First-principles data

GeSi7 (R3m) was studied in GFN1-xTB (tight binding), where its unit cell volume (hexagonal axes) equals 533.6 Å³ and its number of formula units Z equals 3. Ti₂Ag (I4/mmm, tetragonal) was studied in HSE06+D3, where its unit cell volume (6 atoms) equals 96.30 Å³. InGa₂Sb₂As (Imm2, orthorhombic) was studied in LDA, where its unit cell volume (12 atoms) equals 329.7 Å³. Within HSEsol, Ta₂NbMo₃ (P4/mmm, tetragonal) is found to have a unit cell volume (Z = 1) of 96.95 Å³ and a volume per atom of 16.16 Å³. Within r2SCAN, MgZn₄As₃Br (P6₃mc, hexagonal) is found to have a unit cell volume of 397.6 Å³ and a number of atoms in the cell of 18. Within r2SCAN, VBiO₅ (C2/c, monoclinic) is found to have a unit cell volume (Z = 4) of 439.6 Å³. CaTh₂CN₂ (P3̄m1, trigonal) was studied in r2SCAN, where its unit cell volume (6 atoms) equals 106.6 Å³. Within PBE+U, Ag2CrF5 (C2/c) is found to have a unit cell volume of 467.2 Å³ and a number of atoms in the cell of 32.